Calculated properties

[r2SCAN+U] K₃Ca₂MoO₆ (potassium calcium molybdenum oxide) (#12): net magnetic moment = 0.00 μB/formula unit
[r2SCAN] La₄ThN₅ (lanthanum thorium nitride) (#87): net moment = 0.00 μB per formula unit
[HSE06] Mn-Pb compound Mn₃Pb (#194) (remark: another spin order may be lower): net moment per formula unit = 12.90 μB
[r2SCAN+rVV10] Pb₂Se₃SnSrTe (#47): magnetic moment per formula unit = 0.00 μB